formula & space group & case & theory & remark & result \\
\hline
C$_{10}$H$_{12}$CdN$_{4}$O$_{4}$ & No. 2 & free holes & HSE06 + SOC & The holes are so heavy that they may hop rather than move in bands, which the calculation assumes & maximum power factor per unit relaxation time (PF/τ) at room temperature 1.2 ×10¹⁰ W/(m K² s); maximum power factor per unit relaxation time (PF/τ) at 600 K 0.67 ×10¹⁰ W/(m K² s); maximum power factor per unit relaxation time (PF/τ) at 900 K 0.48 ×10¹⁰ W/(m K² s) \\
Ba$_{3}$SiO$_{5}$ & No. 140 & free holes & HSE06 + SOC & - & maximum power factor per unit relaxation time (PF/τ) at room temperature 41 ×10¹⁰ W/(m K² s); maximum power factor per unit relaxation time (PF/τ) at 600 K 75 ×10¹⁰ W/(m K² s); maximum power factor per unit relaxation time (PF/τ) at 900 K 94 ×10¹⁰ W/(m K² s) \\
KNO$_{2}$ & No. 8 & free holes & r²SCAN + SOC & - & maximum power factor per unit relaxation time (PF/τ) at room temperature 14 ×10¹⁰ W/(m K² s); maximum power factor per unit relaxation time (PF/τ) at 600 K 22 ×10¹⁰ W/(m K² s); maximum power factor per unit relaxation time (PF/τ) at 900 K 22 ×10¹⁰ W/(m K² s) \\
BeZnS$_{2}$ & No. 122 & n-type carriers & r²SCAN + SOC & - & maximum S²σ/τ at room temperature for abs(S) ≥ 100 μV/K 2.9 ×10¹⁰ W/(m K² s); maximum S²σ/τ at 600 K for abs(S) ≥ 100 μV/K 22 ×10¹⁰ W/(m K² s) \\
SnZn$_{2}$S$_{4}$ & No. 121 & n-type carriers & r²SCAN + SOC & - & maximum S²σ/τ at room temperature for abs(S) ≥ 100 μV/K 2.1 ×10¹⁰ W/(m K² s); maximum S²σ/τ at 600 K for abs(S) ≥ 100 μV/K 5.5 ×10¹⁰ W/(m K² s); maximum S²σ/τ at 900 K for abs(S) ≥ 100 μV/K 20 ×10¹⁰ W/(m K² s) \\
α-Mg$_{2}$GeO$_{4}$ & - & n-type carriers & r²SCAN + SOC & - & maximum power factor per unit relaxation time (PF/τ) at room temperature 2.6 ×10¹⁰ W/(m K² s); maximum power factor per unit relaxation time (PF/τ) at 600 K 7.3 ×10¹⁰ W/(m K² s); maximum power factor per unit relaxation time (PF/τ) at 900 K 13 ×10¹⁰ W/(m K² s) \\
NaYPO$_{4}$F & No. 12 & n-type carriers & HSE06 + SOC & - & maximum power factor per unit relaxation time (PF/τ) at room temperature 2.9 ×10¹⁰ W/(m K² s); maximum power factor per unit relaxation time (PF/τ) at 600 K 9.1 ×10¹⁰ W/(m K² s); maximum power factor per unit relaxation time (PF/τ) at 900 K 16 ×10¹⁰ W/(m K² s) \\
AgCuInGaTe4 & I-4 & holes & r²SCAN + SOC & The undoped crystal's own electrons and holes change the coefficient by 10 μV/K or more up to 10¹⁸ per cm³ at 600 K and up to 10¹⁹ at 900 K, and the second set's often at heavier doping and lower temperature too. Those values, of which some even have their sign reversed, hang on the gap, and on giving electrons and holes the same relaxation time. r2SCAN usually makes a gap too narrow. HSE06 gives these bands a gap of 0.90 eV & maximum S²σ/τ at 600 K for abs(S) ≥ 100 μV/K 16 ×10¹⁰ W/(m K² s) \\
TiO$_{2}$(B) & - & free holes & r²SCAN + SOC & The holes are so heavy that they may hop rather than move in bands, which the calculation assumes & maximum power factor per unit relaxation time (PF/τ) at room temperature 16 ×10¹⁰ W/(m K² s); maximum power factor per unit relaxation time (PF/τ) at 600 K 25 ×10¹⁰ W/(m K² s); maximum power factor per unit relaxation time (PF/τ) at 900 K 26 ×10¹⁰ W/(m K² s) \\
ordered Ba$_{1.5}$Sr$_{0.5}$SnO$_{3}$ & No. 164 & n-type carriers & r²SCAN + SOC & - & maximum S²σ/τ at room temperature for abs(S) ≥ 100 μV/K 7.1 ×10¹⁰ W/(m K² s) \\
Sn$_{2}$GeF$_{6}$ & No. 2 & n-type carriers & HSE06 + SOC & - & maximum power factor per unit relaxation time (PF/τ) at room temperature 6.8 ×10¹⁰ W/(m K² s); maximum power factor per unit relaxation time (PF/τ) at 600 K 19 ×10¹⁰ W/(m K² s); maximum power factor per unit relaxation time (PF/τ) at 900 K 26 ×10¹⁰ W/(m K² s) \\
Sc$_{2}$Se$_{3}$ & No. 12 & free holes & HSE06 + SOC & - & maximum power factor per unit relaxation time (PF/τ) at room temperature 4.9 ×10¹⁰ W/(m K² s); maximum power factor per unit relaxation time (PF/τ) at 600 K 13 ×10¹⁰ W/(m K² s); maximum power factor per unit relaxation time (PF/τ) at 900 K 23 ×10¹⁰ W/(m K² s) \\
Zn4Se3S & R3m & electrons & HSE06 + SOC & - & maximum power factor per unit relaxation time (PF/τ) at room temperature 1.6 ×10¹⁰ W/(m K² s); maximum power factor per unit relaxation time (PF/τ) at 600 K 4.3 ×10¹⁰ W/(m K² s); maximum power factor per unit relaxation time (PF/τ) at 900 K 7.7 ×10¹⁰ W/(m K² s) \\
Mg$_{3}$Ba$_{2}$H$_{10}$ & No. 12 & free holes & HSE06 + SOC & - & maximum power factor per unit relaxation time (PF/τ) at room temperature 13 ×10¹⁰ W/(m K² s); maximum power factor per unit relaxation time (PF/τ) at 600 K 25 ×10¹⁰ W/(m K² s); maximum power factor per unit relaxation time (PF/τ) at 900 K 31 ×10¹⁰ W/(m K² s) \\
BiCdS2Br & C2/m & holes & r²SCAN + SOC & - & maximum power factor per unit relaxation time (PF/τ) at room temperature 18 ×10¹⁰ W/(m K² s); maximum power factor per unit relaxation time (PF/τ) at 600 K 37 ×10¹⁰ W/(m K² s); maximum power factor per unit relaxation time (PF/τ) at 900 K 50 ×10¹⁰ W/(m K² s) \\
SrBa$_{5}$Te$_{6}$ & No. 12 & free holes & r²SCAN + SOC & - & maximum S²σ/τ at 600 K for abs(S) ≥ 100 μV/K 20 ×10¹⁰ W/(m K² s) \\
Ga$_{2}$Mg$_{2}$S$_{5}$ & No. 164 & n-type carriers & HSE06 + SOC & - & maximum S²σ/τ at room temperature for abs(S) ≥ 100 μV/K 2.2 ×10¹⁰ W/(m K² s); maximum S²σ/τ at 600 K for abs(S) ≥ 100 μV/K 6.1 ×10¹⁰ W/(m K² s) \\
SnSrSe$_{2}$ & No. 8 & n-type carriers & HSE06 + SOC & - & maximum S²σ/τ at 600 K for abs(S) ≥ 100 μV/K 14 ×10¹⁰ W/(m K² s); maximum S²σ/τ at 900 K for abs(S) ≥ 100 μV/K 33 ×10¹⁰ W/(m K² s) \\
LaTa3O9 & Pnma & electrons & HSE06 + SOC & - & maximum power factor per unit relaxation time (PF/τ) at room temperature 22 ×10¹⁰ W/(m K² s); maximum power factor per unit relaxation time (PF/τ) at 600 K 35 ×10¹⁰ W/(m K² s); maximum power factor per unit relaxation time (PF/τ) at 900 K 47 ×10¹⁰ W/(m K² s) \\
NaCl-type KI & - & n-type carriers & r²SCAN + SOC & - & maximum power factor per unit relaxation time (PF/τ) at room temperature 2.4 ×10¹⁰ W/(m K² s); maximum power factor per unit relaxation time (PF/τ) at 600 K 6.5 ×10¹⁰ W/(m K² s); maximum power factor per unit relaxation time (PF/τ) at 900 K 13 ×10¹⁰ W/(m K² s) \\
BiAgSCl$_{2}$ & No. 63 & free holes & HSE06 + SOC & - & maximum S²σ/τ at room temperature for abs(S) ≥ 100 μV/K 14 ×10¹⁰ W/(m K² s) \\
monoclinic TaRbO$_{3}$ & - & n-type carriers & r²SCAN + SOC & The electrons are so heavy that they may hop rather than move in bands, which the calculation assumes & maximum power factor per unit relaxation time (PF/τ) at room temperature 4.5 ×10¹⁰ W/(m K² s); maximum power factor per unit relaxation time (PF/τ) at 600 K 3.8 ×10¹⁰ W/(m K² s); maximum power factor per unit relaxation time (PF/τ) at 900 K 2.9 ×10¹⁰ W/(m K² s) \\
As$_{2}$TeSe$_{2}$ & No. 160 & n-type carriers & r²SCAN + SOC & The undoped crystal's own electrons and holes change the coefficient by 10 μV/K or more up to 10¹⁸ per cm³ at 600 K and up to 10¹⁹ at 900 K, and the second set's often at heavier doping and lower temperature too. Those values hang on the gap, and on giving electrons and holes the same relaxation time. r2SCAN usually makes a gap too narrow. HSE06 gives these bands a gap of 0.69 eV & maximum S²σ/τ at room temperature for abs(S) ≥ 100 μV/K 10 ×10¹⁰ W/(m K² s); maximum S²σ/τ at 600 K for abs(S) ≥ 100 μV/K 43 ×10¹⁰ W/(m K² s) \\
ordered Hg$_{0.5}$Cd$_{0.5}$Te & No. 115 & free holes & r²SCAN + SOC & The undoped crystal's own electrons and holes change the coefficient by 10 μV/K or more up to 10¹⁸ per cm³ at 300 K, up to 10¹⁹ at 600 K and up to 10¹⁹ at 900 K, and the second set's often at heavier doping and lower temperature too. Those values, of which some even have their sign reversed, hang on the gap, and on giving electrons and holes the same relaxation time. r2SCAN usually makes a gap too narrow. HSE06 gives these bands a gap of 0.45 eV & maximum S²σ/τ at 900 K for abs(S) ≥ 100 μV/K 29 ×10¹⁰ W/(m K² s) \\
CaAs & No. 189 & n-type carriers & HSE06 + SOC & - & maximum power factor per unit relaxation time (PF/τ) at room temperature 17 ×10¹⁰ W/(m K² s); maximum power factor per unit relaxation time (PF/τ) at 600 K 54 ×10¹⁰ W/(m K² s); maximum power factor per unit relaxation time (PF/τ) at 900 K 100 ×10¹⁰ W/(m K² s) \\
ZnSe & No. 160 & free holes & r²SCAN + SOC & - & maximum power factor per unit relaxation time (PF/τ) at room temperature 5.5 ×10¹⁰ W/(m K² s); maximum power factor per unit relaxation time (PF/τ) at 600 K 14 ×10¹⁰ W/(m K² s) \\
WO$_{2}$Cl$_{2}$ & No. 26 & n-type carriers & r²SCAN + SOC & - & maximum power factor per unit relaxation time (PF/τ) at room temperature 7.6 ×10¹⁰ W/(m K² s); maximum power factor per unit relaxation time (PF/τ) at 600 K 14 ×10¹⁰ W/(m K² s); maximum power factor per unit relaxation time (PF/τ) at 900 K 21 ×10¹⁰ W/(m K² s) \\
SnInCo$_{3}$S$_{2}$ & No. 166 & free holes & HSE06 + SOC & - & maximum power factor per unit relaxation time (PF/τ) at room temperature 11 ×10¹⁰ W/(m K² s); maximum power factor per unit relaxation time (PF/τ) at 600 K 34 ×10¹⁰ W/(m K² s); maximum power factor per unit relaxation time (PF/τ) at 900 K 62 ×10¹⁰ W/(m K² s) \\
γ-Si3N4 & Fd-3m & electrons & r²SCAN + SOC & - & maximum power factor per unit relaxation time (PF/τ) at room temperature 7.9 ×10¹⁰ W/(m K² s); maximum power factor per unit relaxation time (PF/τ) at 600 K 22 ×10¹⁰ W/(m K² s); maximum power factor per unit relaxation time (PF/τ) at 900 K 40 ×10¹⁰ W/(m K² s) \\
ZnBaS$_{2}$ & No. 62 & n-type carriers & HSE06 + SOC & - & maximum S²σ/τ at 600 K for abs(S) ≥ 100 μV/K 8.9 ×10¹⁰ W/(m K² s); maximum S²σ/τ at 900 K for abs(S) ≥ 100 μV/K 20 ×10¹⁰ W/(m K² s) \\
Sr2IrTaO6 & C2/m & electrons & HSE06 + SOC & - & maximum power factor per unit relaxation time (PF/τ) at room temperature 22 ×10¹⁰ W/(m K² s); maximum power factor per unit relaxation time (PF/τ) at 600 K 45 ×10¹⁰ W/(m K² s); maximum power factor per unit relaxation time (PF/τ) at 900 K 67 ×10¹⁰ W/(m K² s) \\
SrBa$_{5}$S$_{6}$ & No. 12 & free holes & r²SCAN + SOC & - & maximum power factor per unit relaxation time (PF/τ) at room temperature 28 ×10¹⁰ W/(m K² s); maximum power factor per unit relaxation time (PF/τ) at 600 K 53 ×10¹⁰ W/(m K² s); maximum power factor per unit relaxation time (PF/τ) at 900 K 65 ×10¹⁰ W/(m K² s) \\